First-principles data

In4GaAlN6 in P3 by AM05 => cell volume (Z = 1) 168.7 Å³
Fe2CoPd in R-3m by PET-OMat-S (machine-learned potential) => cell volume (hexagonal axes, 12 atoms) 151.6 Å³
UAgP2 in I4/mmm by GGA-PBEsol => cell volume (Z = 4) 276.5 Å³
cubic LaAlO3 by PET-OMAD-S (machine-learned potential) => cell volume 54.60 Å³, number of formula units Z 1
K2BaPt2Te4 in Immm, orthorhombic by r²SCAN+rVV10 => cell volume (Z = 2) 574.2 Å³, volume per atom 31.90 Å³
Li2Hg2GeSe5 in C2, monoclinic by r²SCAN => cell volume (20 atoms) 516.0 Å³
Fe5Sn2Si in Cmmm, orthorhombic by PET-OMat-S (machine-learned potential) (remark: not the ground state) => cell volume (Z = 2) 214.5 Å³
stephanite (Ag5SbS4) by vdW-DF-cx => cell volume (Z = 4) 798.4 Å³, volume per atom 19.96 Å³
cooperite (PtS) by LAK => cell volume (4 atoms) 77.38 Å³
Pd3Co2In2 in C2/m, monoclinic by PET-OMat-S (machine-learned potential) => cell volume (Z = 2) 219.1 Å³
HfS2 in P21/m, monoclinic by r²SCAN => cell volume 120.5 Å³, number of atoms in the cell 6
Sn7C in Amm2 by r²SCAN => cell volume (16 atoms) 479.3 Å³